Tl$_{4}$TmY$_{3}$S$_{8}$ (thallium thulium yttrium sulfide) (space group R-3m) by r2SCAN+rVV10 -> in-plane (ab) hole effective mass 0.61 mₑ, m$_{h}$* (∥ c) 0.20 mₑ
FeH$_{3}$C$_{4}$PO$_{4}$ (space group Cc) by r2SCAN+rVV10 -> effective mass of holes in the b direction 12 mₑ, m$_{h}$ at 2° to the (100) plane normal 49 mₑ
Zn$_{2}$WO$_{4}$ (zinc tungsten oxide) (space group C2/c) by r2SCAN+U -> hole band mass in a direction inclined at 29° to [001] 0.36 mₑ, m$_{h}$ at 29° to the (100) plane normal 0.74 mₑ, effective mass of holes in the b direction 1.1 mₑ
HgCrSbCl$_{6}$ (space group P312) by r2SCAN+U+rVV10 -> in-plane (ab) hole effective mass 3.4 mₑ, m$_{h}$* (∥ c) 4.9 mₑ
C$_{9}$H$_{7}$N$_{7}$ (space group Pc) by r2SCAN+rVV10 -> effective hole mass parallel to a 6.2 mₑ, effective mass of holes along c* 17 mₑ
LiPbPaS$_{4}$ (lithium lead protactinium sulfide) (space group Imma) by r2SCAN+rVV10 -> m$_{h}$* (∥ c) 0.61 mₑ, effective hole mass parallel to a 1.2 mₑ, effective mass of holes in the b direction 3.1 mₑ
Ca5Se4S (space group Immm) by r2SCAN+rVV10 -> effective hole mass parallel to a 0.60 mₑ, m$_{h}$* (∥ c) 0.83 mₑ, effective mass of holes in the b direction 0.86 mₑ
C$_{4}$H$_{6}$NO$_{5}$Rh (space group P2$_{1}$/c) by r2SCAN+rVV10 -> effective mass of holes at an angle of 2° to [101] 1.5 mₑ
KCu$_{2}$Br$_{2}$Cl (space group Cmcm) by r2SCAN+rVV10 -> m$_{h}$* (∥ c) 4.2 mₑ, effective hole mass parallel to a 34 mₑ, effective mass of holes in the b direction 34 mₑ
LaTaRh$_{2}$Sb$_{2}$ (lanthanum tantalum rhodium antimonide) (space group Pmn2$_{1}$) by r²SCAN -> m$_{h}$* (∥ c) 0.69 mₑ, effective hole mass parallel to a 1.8 mₑ, effective mass of holes in the b direction 24 mₑ
K$_{2}$H$_{4}$TeO$_{6}$ (space group C2/c) by r2SCAN+rVV10 -> effective mass of holes at an angle of 7° to [10−1] 40 mₑ
Rb2PdSb2 (space group Cmcm) by r2SCAN+rVV10 -> m$_{h}$* (∥ c) 0.84 mₑ, effective hole mass parallel to a 1.5 mₑ, effective mass of holes in the b direction 4.7 mₑ
Ba$_{4}$SeS$_{3}$ (space group P2/m) by r2SCAN+rVV10 -> m$_{h}$* (∥ c) 0.24 mₑ, effective mass of holes in the b direction 1.6 mₑ, effective hole mass parallel to a 2.0 mₑ
Sr$_{3}$CrN$_{4}$ (strontium chromium nitride) (space group Pmn2$_{1}$) by r²SCAN -> effective mass of holes in the b direction 1.9 mₑ, effective hole mass parallel to a 2.8 mₑ, m$_{h}$* (∥ c) 4.0 mₑ
Cu5Mn2O10 (space group P-1) by r2SCAN+U -> m$_{h}$ at 8° to [100] 4.5 mₑ, effective mass of holes at 7° to the ac-plane normal 10 mₑ
KMnS$_{2}$ (potassium manganese sulfide) (space group C2/c) by r²SCAN -> hole band mass in a direction inclined at 9° to [001] 0.90 mₑ, m$_{h}$ at 9° to the (100) plane normal 9.2 mₑ, effective mass of holes in the b direction 46 mₑ
Hg2CdO2(SO4) (space group P-1) by r²SCAN -> m$_{h}$ at 4° to [100] 1.6 mₑ, effective mass of holes at 3° to the ac-plane normal 1.9 mₑ, hole effective mass at 11° from the normal to the ab plane 3.8 mₑ
C$_{10}$H$_{6}$ClNO (space group P2$_{1}$/c) by r2SCAN+rVV10 -> effective hole mass parallel to a 2.1 mₑ, effective mass of holes in the b direction 10 mₑ
YPTeSe$_{3}$ (space group P-1) by r2SCAN+rVV10 -> effective mass of holes at 3° to the ac-plane normal 0.25 mₑ, hole effective mass along [101] 1.3 mₑ, effective mass of holes at an angle of 4° to [10−1] 2.1 mₑ
Rb$_{4}$In$_{2}$S$_{5}$ (rubidium indium sulfide) (space group P-1) by r2SCAN+rVV10 -> m$_{h}$ at 8° to the (100) plane normal 3.0 mₑ, hole band mass in a direction inclined at 8° to [001] 12 mₑ
Ba4TeSe2S (space group Imma) by r2SCAN+rVV10 -> effective hole mass parallel to a 0.60 mₑ, effective mass of holes in the b direction 0.78 mₑ, m$_{h}$* (∥ c) 1.4 mₑ
Sillén-type BaBiO$_{2}$Br (space group Cmcm) by r²SCAN -> effective hole mass parallel to a 1.3 mₑ, m$_{h}$* (∥ c) 3.3 mₑ
Ag$_{2}$GeSeS$_{2}$ (space group Cmc2$_{1}$) by r²SCAN -> effective hole mass parallel to a 0.74 mₑ, m$_{h}$* (∥ c) 1.1 mₑ, effective mass of holes in the b direction 1.2 mₑ
KAuSe$_{5}$ (potassium gold selenide) (space group Ibam) by r2SCAN+rVV10 -> m$_{h}$* (∥ c) 1.6 mₑ, effective mass of holes in the b direction 1.7 mₑ, effective hole mass parallel to a 4.1 mₑ